DFT results

| formula | symmetry | case | functional | result |
|---|---|---|---|---|
| Ca3Sc4O9 | No. 12 | - | GGA-PBEsol | E_f -3.40 eV atom⁻¹ |
| Ba2PdPtBi4 | No. 38 | - | r2SCAN+rVV10 | E_f -0.76 eV atom⁻¹ |
| Y2HfN3 | No. 71 | - | r²SCAN | superconducting gap parameter Δ 0.086 meV; London penetration depth λL 44 nm; SC coherence length (ξ) 1600 nm; Sommerfeld constant γ including the electron-phonon factor (1 + λ) 3.5 mJ/(K² mol of formula units); density of states at the Fermi level for both spins 0.17 per eV per atom; free-carrier plasma frequency 5.3 eV |
| ThPSe | No. 129 | - | r²SCAN | mean Th Bader volume 20.7 Å3; mean P Bader volume 21.4 Å3; mean Se Bader volume 28.3 Å3 |
| La2AgCuSi2 | No. 187 | - | PET-OMat-S (machine-learned potential) | frequency of the lowest Γ-point optical mode (negative values denote imaginary frequencies) 54.36 cm-1 |
| Y2CuZn | No. 123 | - | r²SCAN | ħω_p 4.17 eV; Fermi velocity vF (rms) 4.88 ×10⁵ m/s; figure of merit ρ0λ 14.3 ×10⁻¹⁶ Ω m²; plasma frequency along the direction where it is lowest 3.99 eV; Drude plasma energy (maximum over directions) 4.50 eV; best-axis ρλ 12.0 ×10⁻¹⁶ Ω m² |
| Li2ThBr6 | P-31m | - | r2SCAN+rVV10 | Vzz(Li) -0.006 ×10²¹ V/m²; Li-site field-gradient asymmetry parameter 0.00; magnitude of the Li quadrupole coupling constant 0.0054 MHz; highest zero-field quadrupole resonance frequency of the Li nuclei 0.0027 MHz; Vzz(Th) 10.6 ×10²¹ V/m²; Th-site field-gradient asymmetry parameter 0.00 |
| Rb2BaNpO5 | Immm | - | r2SCAN+U | calculated smallest direct gap 2.82 eV; calculated SOC-corrected band gap 2.21 eV |
| Tl3WO3F3 | No. 146 | at 8 GPa | GGA-PBEsol | harmonic mean of the directional hole effective masses 1.427 m0 |
| LiMnCrO4 | No. 74 | - | r2SCAN+U | average QTAIM charge of Li 0.90 e; average QTAIM charge of Mn 1.99 e; average QTAIM charge of Cr 1.85 e; average QTAIM charge of O -1.19 e |
| LiCa7Ge3H3 | Pnma | B on Ge's site, site 4c at 0.39 0.25 0.42 | r2SCAN with HSE06 band edges | ZPL (h⁺ capture at q = -1) 0.72 eV; Franck–Condon relaxation energy on hole trapping by the -1 charge state 0.18 eV; average phonon energy ⟨ħω⟩ for hole trapping at a defect of charge -1 38 meV; HR factor S, lower limit (h⁺ capture, charge state -1) 4.8; classical barrier height Eb for nonradiative h⁺ capture at q = -1 0.40 eV; peak photon energy emitted if hole capture by the -1 charge state is radiative 0.54 eV |
| CuPt5S8 | No. 216 | - | GGA-PBEsol | mass density 8.81 g/cm^3; electronic density of states at the Fermi level N(EF) 0.39 per eV per atom |
| LaPmO2Br2 | No. 99 | - | r2SCAN+rVV10 shifted to the HSE06 gap | refractive index for 589 nm light polarised normal to the c axis 2.11; refractive index n in the crystallographic c direction at λ = 589 nm 2.06 |
| Fr2UO2S2 | No. 12 | - | r2SCAN+rVV10 | E(VB) − E(VB−1) 0.01 eV |
| K2ThSeS2 | No. 12 | Th-site vacancy (V_Th) | HSE | trap level Et − Ev (4-/2-) 2.19 eV; trap depth Ec − Et (4-/2-) 1.47 eV |
| Tl3ScPa2Te6 | C2/m | - | HSE | calculated band gap in one spin channel 1.44 eV |